Simulation summary

crystal	symmetry	method	static permittivity	measured
gallium selenide (GaSe)	P-6m2	r2SCAN+rVV10	9.0	static permittivity = 9.54 (ε, in the basal plane, infrared reflectivity)
BaHgO2	P-6m2	HSE	7.5	-